monoclinic LiB5O7(OH)2 [P21/c] / r2SCAN shifted to the HSE06 gap / refractive index for 589 nm light polarised at an angle of 33° to the a-axis: 1.50 / b-axis refractive index at 589 nm: 1.50 / index of refraction at 589 nm for light polarized 31° from the c-axis: 1.57
cubic Y2ZnIn [Fm-3m] / r²SCAN / reflectance at 450 nm: 56 % / reflectance at 550 nm: 54 % / reflectance at 633 nm: 55 % / reflectance at 650 nm: 55 %
BeP2 [P21/c], (001) surface, 3.4 Å film / PBEsol / computed minimum vertical band gap: 0.968 eV
rhombohedral Y8CSe3S3 [R-3m] / r²SCAN / Re(ε) at 633 nm: -4.4 / ε″(633 nm): 6.9
orthorhombic FeTa2S5 [Cmcm] / r2SCAN+rVV10 / distance between the nearest iron and sulfur atoms: 2.21 angstrom / distance between the nearest tantalum and sulfur atoms: 2.44 angstrom
monoclinic Nb2O5 [C2/m], +1.6% strain along the [100] axis, no transverse cell relaxation / SOGGA11 (remark: doubtful: it relaxed to a cell whose proportions differ from the given one's by over 8%) / computed band-gap energy: 2.82 eV [measured: unstrained Nb2O5 (amorphous): band gap 3.4 eV]
VO2(M2) [C2/m] / r2SCAN+U / stiffness coefficient c11: 309 GPa / stiffness coefficient c12: 155 GPa / stiffness coefficient c13: 187 GPa / stiffness coefficient c22: 391 GPa / stiffness coefficient c23: 159 GPa / stiffness coefficient c33: 303 GPa
orthorhombic AlBNP [Pmm2], biaxially strained by -3% in the (010) plane / LDA (remark: doubtful) / ΔE vs. the undeformed cell: 11.30 meV/atom
monoclinic Sn3WO6 [C2/c] / HSEsol / magnetic moment: 0.00 Bohr magnetons per atom
orthorhombic DyIrGe [Pnma] / r²SCAN / density of states at the Fermi level: 0.32 per eV per atom
triclinic Zn6Fe10S21 [P1] / HSE06 / computed direct gap E_g^dir: 2.08 eV
monoclinic Rb2SiS3 [C2/m] / derived from AMSET without the carriers' screening of phonons (r2SCAN's bands fitted to HSE06's, with spin-orbit coupling), and from the phonons' Boltzmann equation (r2SCAN) / p-type zT_max at 600 K with κ_lat extrapolated from 300 K: 0.050